DFT results

At the DFT (r2SCAN) level, Sc3Pd2Ga [P4/mmm] shows an absorption of a small sphere in water (400 to 700 nm) of 24 μm²/μm³ and an absorption of a small sphere in water (700 to 1350 nm) of 7.2 μm²/μm³.
At the DFT (r2SCAN) level, CdAlNi4Ca4 [Pmmm] (remark: doubtful) shows a density of states within about 0.2 eV of the Fermi level of 0.477 states/eV per atom.
At the r²SCAN+rVV10 with HSE06 band edges level, the V(Al) defect in AlIn2As3 [I-4m2] (in the growth that favours it most) shows a formation energy with Fermi level at valence band top (charge +1) of 1.91 eV, a formation energy with Fermi level at valence band top (charge 0) of 2.81 eV, a formation energy with Fermi level at valence band top (charge -1) of 3.37 eV, a formation energy with Fermi level at valence band top (charge -2) of 3.88 eV and a formation energy with Fermi level at valence band top (charge -3) of 4.65 eV.
At the r²SCAN+rVV10 level, C5H7ClNO4PZn [P21/c] shows an energy above hull of 125 meV/atom, a cohesive energy of 4.70 eV/atom and a density of 2.15 g/cm³.
At the r²SCAN with HSE06 band edges level, the Mg(Ge) defect in MgGeO3 ilmenite (in the growth that favours it most) (remark: further charges may be stable) shows a formation energy with Fermi level at valence band top (charge -1) of 5.72 eV and a formation energy with Fermi level at valence band top (charge -2) of 8.25 eV.
At the an optimally tuned hybrid (PBE-based) level, calcite (CaCO3) shows a calculated excess of the least direct gap over the band gap, by the optimally tuned hybrid of 0.24 eV, a tuned share of exact exchange at short range of 36.3 % and a spread of the Wannier function that it's tuned on of 1.62 Å².
At the DFT (r2SCAN) level, TaGdCa2O6 [Pc] shows an electrons per atom (filled shells, O 2p) of 5.1 and a band centre from the valence band top (filled shells, O 2p) of -1.64 eV.
According to r²SCAN+rVV10, Cu2WS4 [P-42m] (at 600 K) has a cubic forces at classical thermal displacements percent of harmonic of 24, a four phonon percent of heat carrying phonons scattering of 18 and a tunnelling percent of conductivity of 4.
According to optB88-vdW, TiWCu [I4mm] (on the lattice of TiWAl) has a density of states within about 0.2 eV of the Fermi level of 1.182 states/eV per atom and a mean Fermi velocity of 2.437 10⁵ m/s.
According to DFT (r2SCAN), Nb 3d in CrNbGe [P-62m] (reference: niobium, in space group 229) has a binding energy from the Fermi level of 203.32 eV, a binding energy shift of 1.02 eV, an initial state part of the shift of 1.17 eV and a screening part of the shift of -0.15 eV.
At the DFT (PBEsol) level, Co3Ni [P-6m2] (+0.5% biaxial strain in the (0001) plane) shows a net moment of 1.4 μB per atom.
At the r²SCAN+rVV10 level, W2NiLa6O13Cl5 [P-1] (remark: the magnetic order is undecided) shows a largest atomic moment of 0.86 μB, a magnetisation of 0.03 T and a lead of parallel spins over the best other order of 0.0 meV per magnetic atom.
At the HSE12 level, Mn substituting for Os in OsHCl6 [C2/m] (1 in 4) shows a calculated widest gap near the Fermi level of 0.958 eV, a calculated gap between filled and empty levels of 0.516 eV, a net spin moment of the cell of 1 μB and a largest spin moment on one atom of 3.119 μB.
According to r²SCAN+rVV10, UAu2CsI8 [C2/m] has a mean Bader charge (Cs) of 0.85 e, a mean Bader charge (Au) of -0.02 e, a mean Bader charge (U) of 1.96 e and a mean Bader charge (I) of -0.35 e.
According to DFT (PBEsol), NiCo2SiO4 [Fmm2] (remark: doubtful: it relaxed to a cell whose proportions differ from the given one's by over 8%) has a volume of 10 Å³ per atom.
According to DFT (r2SCAN), Pd6CrMo [P4/mmm] has an energy of formation of -0.1 eV per atom.